Simulation summary

Formula & Space group & Functional & Result \\
\hline
cubic YSn3 & - & PET-OMAD-S (machine-learned potential) & cell volume 100.3 Å³; number of formula units Z 1 \\
CoNi4Pd & P4/mmm & PET-OMat-S (machine-learned potential) & cell volume (6 atoms) 69.64 Å³ \\
Li3B3As2O9 & P21/c & r2SCANh & cell volume (68 atoms) 731.0 Å³ \\
Na2GaAlO4 & C2/m & RPBE & cell volume 170.0 Å³; number of formula units Z 2 \\